DFT results

rhombohedral ytterbium orthoborate (R-3c) by r²SCAN → field gradient Vzz (B) 2.73 ×10²¹ V/m², field gradient's asymmetry (B) 0.00, quadrupole coupling size (B) 2.67 MHz, highest NQR line (B) 1.34 MHz, field gradient Vzz (O) -5.74 ×10²¹ V/m², field gradient's asymmetry (O) 0.86
orthorhombic Ca3LaGe2 (Pmc21), (021) surface plane by GGA-PBEsol → surface energy 0.8 J/m²
Pt(111) on a Mn2Au(110) substrate by r²SCAN+rVV10 → work of separation 4.41 J/m², shortest distance across 2.63 Å, contact potential 1.17 eV
hexagonal LuRu3B2 (P6/mmm) by GGA-PBEsol → formation energy -0.5 eV per atom
monoclinic NaGeO(AsO4) (C2/c) by r²SCAN → mean on site force constant (Na) 62 N/m, mean on site force constant (Ge) 405 N/m, mean on site force constant (As) 785 N/m, mean on site force constant (O) 279 N/m
tetragonal ScPdSb2 (P4/nmm) by HSE12 → density of states within about 0.4 eV of the Fermi level 0.435 states/eV per atom
amorphous Ni0.83B0.17 alloy by r²SCAN (remark: a learned potential made the glass) → density 8.56 g/cm³
HfMnAu4 (C2/m), +3% shear strain between [010] and [100] by GGA-PBEsol → lowest optical phonon at the zone centre (negative if imaginary) 67.52 cm⁻¹
tetragonal GdPd2Si2 (I4/mmm) by r²SCAN → highest mode slope 7.2 cm-1/GPa, highest mode Gruneisen parameter 2.28, least Gruneisen parameter of modes from 50 cm-1 1.56, bulk modulus 137 GPa
ZB gallium monoarsenide, Ga–As complex (Ga_As–As_Ga) by HSE (remark: shallow levels aren't counted) → highest stable charge 1 e, lowest stable charge -2 e
orthorhombic cobalt phosphoselenide (Pbca), Br on the Se site, in the growth regime where the defect forms most readily by r²SCAN with HSE06 band edges (remark: further charges may be stable) → formation energy with Fermi level at valence band top (charge +1) 1.02 eV, formation energy with Fermi level at valence band top (charge 0) 2.45 eV
monoclinic C16H10I2O2 (C2/c) by HSE → calculated least direct gap 3.17 eV, calculated band gap with spin-orbit coupling 3.08 eV, calculated least direct gap with spin-orbit coupling 3.08 eV
a-Se0.54Ge0.27Sb0.19 by r²SCAN with HSE06's shift (remark: a learned potential made the glass) → refractive index at 1550 nm 3.403
trigonal La2SeS2 (P-3m1) by r²SCAN+rVV10 → mean Bader charge (La) 1.91 e, mean Bader charge (Se) -1.32 e, mean Bader charge (S) -1.25 e
orthorhombic Y2PtZn5 (Cmcm) by r²SCAN → electrons per atom (filled shells, Y 4d) 2.5, band centre from the Fermi level (filled shells, Y 4d) -2.30 eV, electrons per atom (filled shells, Pt 5d) 9.1, band centre from the Fermi level (filled shells, Pt 5d) -3.28 eV, electrons per atom (filled shells, Zn 3d) 10, band centre from the Fermi level (filled shells, Zn 3d) -7.47 eV
c-diindium trioxide by B3LYP → electronic permittivity 4.15; vs observed: electronic permittivity 4.5
monoclinic HgZn2Se3 (Cc) by r²SCAN+rVV10 and r²SCAN → electron Frohlich coupling 0.383, electron polaron binding 7.8 meV, electron polaron mass 0.083 m_e, hole Frohlich coupling 0.975, hole polaron binding 20 meV, mean longitudinal polar phonon 20 meV
orthorhombic Na5BiSe4 (Immm) by r²SCAN shifted to the HSE06 gap+SOC → refractive index at 589 nm (along a) 3.41, refractive index at 589 nm (along b) 2.93, refractive index at 589 nm (along c) 3.14
cubic AlTa3N4 (Pm-3m) by r²SCAN → bulk modulus 314 GPa
rhombohedral Sr7Hf(BO3)6 (R-3) by r²SCAN → electronic permittivity 2.98, ionic permittivity 7.93, refractive index 1.73, birefringence 0.021, reflectance below the gap 0.071, electronic polarisability 40.2 Å³ per formula unit
tetragonal Al2GeTe (I-42d) by a learned potential, Reuss's bound at 300 K, on a structure that the potential relaxed and DFT didn't → Reuss bulk modulus at 300 K by a learned potential 57.2 GPa
monoclinic Ni4In7SnO16 (P2/m), double counting: following, bands: r2scan, kelvin: 600, wavelength: 5000 by r²SCAN+DMFT at 600 K with no U on the anions → paramagnet's gap in DMFT's optics 0.0 eV, reflectance at 5000 nm by DMFT 91 %, absorption coefficient at 5000 nm by DMFT 23.1 per μm, weight of the conductivity under 0.5 eV by DMFT, as a share of the bands' 66 %, solar absorptance of a metal's flat surface by DMFT 79 %, daylight transmittance of a metal's 10 nm film by DMFT 92 %
tetragonal PtCdIn (P4/nmm) by HSE → formation energy -0.5 eV per atom
ZrH2S (R3m) by r²SCAN → electron effective mass 0.54 electron masses